First-principles data

CuMn3Fe8O16 in R3m by r2SCAN+U → total spin moment per formula unit 24.00 μB
monoclinic Cu2Te in No. 12 by r²SCAN → total spin moment per formula unit 0.00 μB
triclinic Cu4(SO4)Te in No. 2 by r2SCAN+rVV10 (remark: the magnetic order is undecided) → total spin moment per formula unit 0.5 μB
monoclinic Ge2ON2 in No. 15 by r²SCAN → total spin moment per formula unit 0.00 μB
tetragonal PaNiAsN in No. 129 by r²SCAN (remark: the magnetic order is undecided) → total spin moment per formula unit 0.00 μB
Li4F3 in R-3m by r²SCAN → total spin moment per formula unit 0.00 μB
tetragonal Ni2PdF6 in No. 136 by r2SCAN+U → total spin moment per formula unit 0.00 μB
trigonal CoNi2 in No. 164 by WC → total spin moment per formula unit 3.00 μB
MnBr2 in C2/m by EV93 → total spin moment per formula unit 0.00 μB
hexagonal TiMoNi6 in No. 187 by r²SCAN → total spin moment per formula unit 0.00 μB
tetragonal Co3Ni2Be4P in No. 129 by r²SCAN (remark: the magnetic order is undecided) → total spin moment per formula unit 0.32 μB
BaMg2Te3 in Cmcm by r2SCAN+rVV10 → total spin moment per formula unit 0.00 μB
orthorhombic CaRh4P2 in No. 65 by r2SCAN+rVV10 → total spin moment per formula unit 0.00 μB
trigonal MgCoO2 in No. 156 by WC (remark: not the ground state) → total spin moment per formula unit 3.00 μB
trigonal Cr2Te3 in No. 163 by r²SCAN → total spin moment per formula unit 6.05 μB
tetragonal Ca3CrReSe7 in No. 107 by GGA-PBE (remark: another spin order may be lower) → total spin moment per formula unit 3.68 μB